Simulation summary

Within DFT-HSE06, the (001) surface of SrBiO3 in P21/c (ending in 2 O over 2 Bi, from the bulk band edges) is found to have a surface ionization energy of 5.1 eV. Within DFT-r2SCAN, the (001) Be₂Ge₂AsP₃ surface in C2 (a half layer of As termination above Be, from the bulk band edges) is found to have a surface ionization energy of 4.8 eV. A sheet of NaAlP2Se6 was studied in HISS, where its ionization potential equals 7.2 eV. Within DFT-HSE06, the (31-1) surface of Ba2BiSbO6 in C2/m (ending in O over O and O, from the bulk band edges) is found to have a surface ionization energy of 5.5 eV. Within DFT-HSE06, the (010) surface of Ag2Mo2O7 in P-1 (ending in 2 O over O, from the bulk band edges) is found to have a surface ionization energy of 6.8 eV. Within TASK, the (100) InGa₅N₆ surface in C2 (4.9 Å thick) is found to have a surface ionization energy of 5.6 eV. Within r²SCAN+U, the (10-14) surface of ZnMnO3 in R-3 (ending in O over 2 O, from the bulk band edges) is found to have a surface ionization energy of 7.3 eV. The (11-1) surface of CsHg5Cl11 in C2/m (ending in half a plane of CsCl2 over Cl, from the bulk band edges) was studied in r²SCAN+rVV10, where its surface ionization energy equals 7.0 eV.